{"compound": "EuMgH4", "space_group": "Cmc21", "system": "neutral Eu vacancy, Eu-rich", "method": "DFT-r2SCAN", "formation energy without structural relaxation [eV]": 3.93, "change in total magnetic moment [μB]": -9}
{"compound": "Ba2BiInSe5", "space_group": "Cmc21", "system": "neutral Se vacancy, site 4a at 0 0.5 0.91, Se-rich", "method": "r²SCAN+rVV10", "formation energy without structural relaxation [eV]": 3.06, "change in total magnetic moment [μB]": 0.0}
{"compound": "niobium arsenide", "space_group": "P-6m2, #187", "system": "neutral niobium monovacancy (V_Nb), in the niobium-rich limit", "method": "DFT-r2SCAN", "formation energy without structural relaxation [eV]": 3.96, "change in total magnetic moment [μB]": 0.0}
{"compound": "Ca2MgPd2", "space_group": "Immm, #71", "system": "neutral palladium monovacancy (V_Pd), in the palladium-rich limit", "method": "DFT-r2SCAN", "formation energy without structural relaxation [eV]": 2.00, "change in total magnetic moment [μB]": 0.0}
{"compound": "Ca3Si9B36C", "space_group": "R3m", "system": "neutral Ca vacancy, Ca-rich", "method": "DFT-r2SCAN", "formation energy without structural relaxation [eV]": 4.32, "change in total magnetic moment [μB]": 0.0}
{"compound": "MoNiP8", "space_group": "P-31c, #163", "system": "neutral nickel monovacancy (V_Ni), in the nickel-rich limit", "method": "DFT-r2SCAN", "formation energy without structural relaxation [eV]": 4.06, "change in total magnetic moment [μB]": 0.0}
{"compound": "hexagonal gallium(II) sulfide", "system": "neutral gallium monovacancy (V_Ga), in the gallium-rich limit", "method": "r²SCAN+rVV10", "formation energy without structural relaxation [eV]": 4.47}
{"compound": "Fe4CoAl2", "space_group": "R-3m, #166", "system": "neutral cobalt monovacancy (V_Co), in the cobalt-rich limit", "method": "DFT-r2SCAN", "formation energy without structural relaxation [eV]": 1.57, "change in total magnetic moment [μB]": -0.8}
{"compound": "In3GaN4", "space_group": "Cm", "system": "neutral Ga vacancy, Ga-rich", "method": "DFT-r2SCAN", "formation energy without structural relaxation [eV]": 9.12}
{"compound": "cubic perovskite SRO", "system": "neutral oxygen monovacancy (V_O), in the oxygen-rich limit", "method": "DFT-r2SCAN", "remark": "Another defect let the crystal relax to a form that is 22 meV per atom lower, so the crystal is unstable at 0 K, and these numbers are for the undistorted form", "formation energy without structural relaxation [eV]": 4.17}
{"compound": "Ca2Pd2Ga", "space_group": "C2/c, #15", "system": "neutral gallium monovacancy (V_Ga), in the gallium-rich limit", "method": "DFT-r2SCAN", "formation energy without structural relaxation [eV]": 2.44, "change in total magnetic moment [μB]": 0.0}
{"compound": "Sr2TaO3N", "space_group": "Cmcm, #63", "system": "neutral oxygen monovacancy (V_O), lattice site 4a (0 0 0), μ_O at the O-rich limit", "method": "DFT-r2SCAN", "formation energy without structural relaxation [eV]": 6.53}
{"compound": "lanthanum oxysulfate", "space_group": "C2/c, #15", "system": "neutral lanthanum monovacancy (V_La), in the lanthanum-rich limit", "method": "DFT-r2SCAN", "formation energy without structural relaxation [eV]": 15.80, "change in total magnetic moment [μB]": 1}
{"compound": "Cr2As", "space_group": "P4/nmm", "system": "neutral As vacancy, As-rich", "method": "DFT-r2SCAN", "remark": "ends as Cr on As's site beside a vacancy of Cr", "formation energy without structural relaxation [eV]": 2.94, "change in total magnetic moment [μB]": 0.0}
{"compound": "D019 WIr3", "system": "neutral iridium monovacancy (V_Ir), in the iridium-rich limit", "method": "DFT-r2SCAN", "formation energy without structural relaxation [eV]": 2.73, "change in total magnetic moment [μB]": 0.0}
{"compound": "Ba3Sn5", "space_group": "Cmcm, #63", "system": "neutral barium monovacancy (V_Ba), 8e (0.29, 0, 0), Ba-rich environment", "method": "DFT-r2SCAN", "formation energy without structural relaxation [eV]": 2.96}
{"compound": "Sr5CaO6", "space_group": "C2/m, #12", "system": "neutral strontium monovacancy (V_Sr), 4g site at (0, 0.33, 0), under Sr-rich conditions", "method": "DFT-r2SCAN", "formation energy without structural relaxation [eV]": 9.13, "change in total magnetic moment [μB]": 1.9}
{"compound": "TiW3", "space_group": "P4/mmm", "system": "neutral Ti vacancy, Ti-rich", "method": "DFT-r2SCAN", "formation energy without structural relaxation [eV]": 4.42, "change in total magnetic moment [μB]": 0.0}
{"compound": "SrMgSi", "space_group": "Pnma", "system": "neutral Mg vacancy, Mg-rich", "method": "DFT-r2SCAN", "formation energy without structural relaxation [eV]": 1.94, "change in total magnetic moment [μB]": 0.0}
{"compound": "Cu2In2O5", "space_group": "Pna2_1, #33", "system": "neutral copper monovacancy (V_Cu), lattice site 4a (0.01 0.16 0), μ_Cu at the Cu-rich limit", "method": "DFT-r2SCAN", "formation energy without structural relaxation [eV]": 3.80, "change in total magnetic moment [μB]": 3}
{"compound": "brannerite-type copper metavanadate", "space_group": "C2/m, #12", "system": "neutral vanadium monovacancy (v_V), in the vanadium-rich limit", "method": "DFT-r2SCAN", "formation energy without structural relaxation [eV]": 16.17, "change in total magnetic moment [μB]": 1}
{"compound": "Ho2ReC2", "space_group": "Pnma, #62", "system": "neutral holmium monovacancy (V_Ho), Wyckoff 4c, x = 0.03, y = 0.25, z = 0.22, holmium-rich", "method": "DFT-r2SCAN", "formation energy without structural relaxation [eV]": 5.16, "change in the non-4f part of the net moment [μB]": 0.0}
{"compound": "hexagonal antiperovskite Ba3SbN", "system": "neutral antimony monovacancy (V_Sb), in the antimony-rich limit", "method": "r²SCAN+rVV10", "formation energy without structural relaxation [eV]": 4.47}
{"compound": "ordered Ga0.25Al0.75N", "space_group": "Pm, #6", "system": "neutral aluminum monovacancy (V_Al), Al-rich growth, Wyckoff site 1b at x = 0.5, y = 0.5, z = 0.83", "method": "DFT-r2SCAN", "formation energy without structural relaxation [eV]": 10.21, "change in total magnetic moment [μB]": 3}